## rhombohedral Na2OsCl6 (space group R-3)
rVV10 results
cell volume (hexagonal axes): 632.3 Å³
number of formula units Z: 3

## orthorhombic Mg5TiAl2 (space group C222)
LDA results
cell volume: 303.1 Å³
number of atoms in the cell: 16

## 1T-PdS2
r2SCAN+D3(BJ) results
cell volume (3 atoms): 52.06 Å³
volume per atom: 17.35 Å³

## RaBa(O2)2 (space group P21/m)
r2SCAN+rVV10 results
cell volume: 205.3 Å³
number of atoms in the cell: 12

## orthorhombic CuBi (space group Pmma)
vdW-DF-cx results
cell volume (8 atoms): 169.9 Å³

## orthorhombic BaCaNi2Ru2Ge4 (space group C222)
MACE-MPA-0 (machine-learned potential) results
cell volume: 384.1 Å³
number of formula units Z: 2

## orthorhombic YTaO4 (space group Cmmm)
WC results
cell volume (12 atoms): 157.4 Å³

## SiC (space group Cm)
Tersoff (force field) results
cell volume (12 atoms): 128.9 Å³

## orthorhombic CaScNi3Si4 (space group Cmcm)
r²SCAN results
cell volume: 535.3 Å³
number of formula units Z: 4
volume per atom: 14.87 Å³

## cubic BaSnO3
r²SCAN results
cell volume (5 atoms): 70.51 Å³
volume per atom: 14.10 Å³

## cubic AgCuSb (space group F-43m)
rSCAN results
cell volume: 233.6 Å³
number of atoms in the cell: 12
volume per atom: 19.47 Å³

## D019 YMg3
r2SCAN+SOC results
cell volume: 200.5 Å³
number of atoms in the cell: 8

## rhombohedral Ag3Cu3Al (space group R3m)
GGA-PBEsol results
cell volume (hexagonal axes, Z = 3): 300.4 Å³

## TaNbW6 (space group P4/mmm)
GGA-PBEsol results
cell volume (8 atoms): 128.4 Å³
volume per atom: 16.05 Å³

## Mg17Zn5Ga2Se24 (space group Pm)
r²SCAN results
cell volume: 1224 Å³
number of atoms in the cell: 48

## monoclinic Li6NiCo(CO3)2(PO4)2 (space group Pm)
r2SCAN+U results
cell volume (Z = 1): 259.0 Å³

## cubic VMnFeSi (space group F-43m)
r²SCAN results
cell volume: 173.8 Å³
number of atoms in the cell: 16
volume per atom: 10.86 Å³

## orthorhombic Zr2SiAs (space group Pmn21)
LDA results
cell volume: 140.0 Å³
number of atoms in the cell: 8

## orthorhombic In (space group Cmce)
r2SCAN+rVV10 results
cell volume: 227.4 Å³
number of atoms in the cell: 8

## monoclinic NaAs (space group P21/c)
HSEsol results
cell volume: 367.5 Å³
number of atoms in the cell: 16

## WZ InAs
GGA-PBE results
cell volume (4 atoms): 117.9 Å³

## stannite Cu2HgSnSe4 (space group I-42m)
HSE results
cell volume (Z = 2): 398.6 Å³

## rhombohedral HfSn (space group R-3m)
MACE-MPA-0 (machine-learned potential) results
cell volume (hexagonal axes, 6 atoms): 135.1 Å³

## rhombohedral Ti2V3Ni (space group R-3m)
MACE-MPA-0 (machine-learned potential) results
cell volume (hexagonal axes, 18 atoms): 258.0 Å³